Crystal, Symmetry, Case, Functional, Remark, Result
Sn4Pd9La2, "P-3m1, #164", -, r²SCAN, -, resistivity times mean free path along worst axis 35.7 ×10⁻¹⁶ Ω m²
CaOCl, "C2/m, #12", "two-dimensional structure, 3-layer-thick film", HSE06+D3, -, cleavage energy 0.17 J/m2
AlNiCo2Ti2, "P2/m, #10", -, HSE, -, volume 12.5 Å³/atom
C13H13ClN2OS, "P-1, #2", -, r2SCAN+rVV10, -, electron mass (at 10° from b) 4.3 m_e; electron mass (at 4° from [1−11]) 17 m_e
SnSr2H8, "C2/m, #12", -, PET-OMAD-S (machine-learned potential), -, volume 14.2 Å³/atom
In2MoO10Te2, "P2_1/c, #14", "Te-on-In antisite, at (0.18, 0.74, 0.13) on a 4e lattice site", r2SCAN+rVV10 with HSE06 band edges, further charges may be stable, zero phonon line (electron capture at charge +3) 2.06 eV; relaxation energy (electron capture at charge +3) 1.05 eV; mean phonon energy (electron capture at charge +3) 48 meV; lower bound on the Huang Rhys factor (electron capture at charge +3) 22.1; classical barrier to nonradiative capture (electron capture at charge +3) 0.24 eV; emission peak if radiative (electron capture at charge +3) 1.01 eV
"Ge–Si–Se glass (32 at.% Ge, 33 at.% Si and 35 at.% Se)", -, -, r2SCAN with HSE06's shift, a learned potential made the glass, refractive index at 1550 nm 3.446
MnOs2O6, Pbcn, -, r2SCAN+U, -, net magnetic moment 0.00 μB/atom
ZnRuMo, "I4mm, #107", -, r²SCAN, -, permittivity at 633 nm (ε1) 5.1; permittivity at 633 nm (ε2) 24
GaK3H2F4, "C2/m, #12", -, vdW-DF-C09, doubtful: it includes the strain energy of another functional's geometry, formation energy -2.15 eV/atom
Ca2RhTaO6, P21/c, -, r²SCAN, -, energy above hull 2 meV/atom; cohesive energy 6.21 eV/atom; density 6.52 g/cm³; formation energy with spin-orbit coupling -2.749 eV/atom
YbAl2C2, P-3m1, -, r²SCAN, -, "sizes of spin moments (with spin-orbit coupling, Yb) 0.15 μB; net spin moment (with spin-orbit coupling) 0.12 μB per formula unit"
barium calcium fluoroborate, "Cm, #8", holes in the valence band, HSE06+SOC, -, Seebeck coefficient at 300 K (doping 1e+18 per cm³) 662 μV/K; Seebeck coefficient at 300 K (doping 1e+19 per cm³) 464 μV/K; Seebeck coefficient at 300 K (doping 1e+20 per cm³) 269 μV/K; Seebeck coefficient at 300 K (doping 1e+21 per cm³) 89 μV/K
ScPS4, P-1, -, r2SCAN+rVV10 and r2SCAN, -, mean longitudinal polar phonon 41 meV
SnInZr6, "P-6m2, #187", -, r²SCAN, -, mean Bader charge (Zr) 0.49 e; mean Bader charge (In) -1.32 e; mean Bader charge (Sn) -1.62 e
NbAlSrO5, "C2/c, #15", -, r²SCAN, without LO-TO splitting, highest zone-center phonon frequency 916 cm-1